Simulation summary

r²SCAN run on zinc blende SiGe (F-43m), B replacing Si adjacent to P replacing Si (B_Si–P_Si), an ordered alloy (remark: B_Si–P_Si(0) can rearrange into a lower defect) finished: energy of the lowest-lying structure found with net charge 0 and pair distance 5.55 Å, referenced to the closest pair = 0.08 eV
r²SCAN run on CuAu-I ordered InGaAs2 (P-4m2), Si replacing Ga adjacent to a Ga vacancy defect (Si_Ga–Vac_Ga), an ordered alloy (remark: Si_Ga–v_Ga(-2) can rearrange into a lower defect; Si_Ga–v_Ga can rearrange into a lower defect) finished: energy of the lowest-lying structure found with net charge -2 and pair distance 5.87 Å, referenced to the closest pair = 0.26 eV, energy of the lowest-lying structure found with net charge -2 and pair distance 5.92 Å, referenced to the closest pair = 0.29 eV
r²SCAN run on zinc-blende GaAs (F-43m), Cu on Ga's site next to O on As's site finished: energy of the lowest-lying structure found with net charge -1 and pair distance 4.7 Å, referenced to the closest pair = 0.65 eV
r²SCAN run on monoclinic ZrO2 (P2_1/c), C replacing O adjacent to Mg replacing Zr (C_O–Mg_Zr) finished: energy of the lowest-lying structure found with net charge -4 and pair distance 4.63 Å, referenced to the closest pair = -0.70 eV, energy of the lowest-lying structure found with net charge -4 and pair distance 4.94 Å, referenced to the closest pair = -0.74 eV
r²SCAN run on monoclinic Ga2O3, Al replacing Ga adjacent to C replacing O (Al_Ga–C_O) finished: energy of the lowest-lying structure found with net charge -2 and pair distance 3.64 Å, referenced to the closest pair = -0.64 eV
r²SCAN run on CaF2 (Fm-3m), Na replacing Ca adjacent to a F vacancy defect (Na_Ca–Vac_F) finished: energy of the lowest-lying structure found with net charge 0 and pair distance 4.51 Å, referenced to the closest pair = 0.20 eV
r²SCAN run on bixbyite In2O3, indium–oxygen divacancy (Vac_In–Vac_O) finished: energy of the lowest-lying structure found with net charge -1 and pair distance 4.78 Å, referenced to the closest pair = 1.25 eV, energy of the lowest-lying structure found with net charge -1 and pair distance 4.98 Å, referenced to the closest pair = 0.96 eV
r²SCAN run on cubic Y2O3 (Ia-3), Al on Y's site next to F on O's site finished: energy of the lowest-lying structure found with net charge +1 and pair distance 4.0 Å, referenced to the closest pair = 0.55 eV, energy of the lowest-lying structure found with net charge +1 and pair distance 4.22 Å, referenced to the closest pair = 0.62 eV, energy of the lowest-lying structure found with net charge +1 and pair distance 4.47 Å, referenced to the closest pair = 0.58 eV, energy of the lowest-lying structure found with net charge +1 and pair distance 4.49 Å, referenced to the closest pair = 0.56 eV, energy of the lowest-lying structure found with net charge +1 and pair distance 4.5 Å, referenced to the closest pair = 0.56 eV, energy of the lowest-lying structure found with net charge +1 and pair distance 4.51 Å, referenced to the closest pair = 0.58 eV